{"compound": "YCsGe2Cl8", "space_group": "P-1", "method": "r2SCAN+rVV10", "electrons per atom (filled shells, Cs 5p)": 6.0, "band centre from the valence band top (filled shells, Cs 5p) [eV]": -6.40, "electrons per atom (filled shells, Y 4d)": 1.6, "electrons per atom (filled shells, Ge 4s)": 1.9, "band centre from the valence band top (filled shells, Ge 4s) [eV]": -5.10, "electrons per atom (filled shells, Ge 4p)": 1.6}
{"compound": "Pd4Ag2AlGa", "space_group": "Pmmm", "system": "1 + 1 superlattice", "method": "hybrid DFT (HSE06)", "calculated band gap [eV]": 0.0}
{"compound": "KTlSr2Cl6", "space_group": "R3", "method": "r2SCAN+rVV10 shifted to the HSE06 gap", "refractive index at 589 nm (across c)": 1.71, "refractive index at 589 nm (along c)": 1.69}
{"compound": "CrKSe2", "space_group": "R-3m", "method": "DFT (r2SCAN)", "hole mass (in the ab plane) [m_e]": 1.3, "hole mass (along c) [m_e]": 6.0}
{"compound": "CrVAs4", "space_group": "Cm", "method": "DFT (r2SCAN)", "states at the Fermi level [per eV per atom]": 0.23}
{"compound": "akimotoite (magnesium metasilicate)", "system": "substitutional Ni on the Mg site", "method": "hybrid DFT (HSE06)", "transition level above valence band (+2/+1) [eV]": 0.42, "transition level below conduction band (+2/+1) [eV]": 7.72, "transition level above valence band (+1/0) [eV]": 0.85, "transition level below conduction band (+1/0) [eV]": 7.28, "transition level above valence band (0/-1) [eV]": 5.86, "transition level below conduction band (0/-1) [eV]": 2.27}
{"compound": "InBiTe", "space_group": "Pnma", "method": "r2SCAN and r2SCAN+rVV10", "highest polar longitudinal frequency [cm-1]": 177}
{"compound": "single-layer arsenene supported on Ir(110)", "method": "r2SCAN+rVV10 with HSE06 band edges", "remark": "the sheet didn't stay whole; this method failed a lab check: a barrier's change between two contacts, against spectra", "electron barrier [eV]": 0.958, "hole barrier [eV]": 1.147}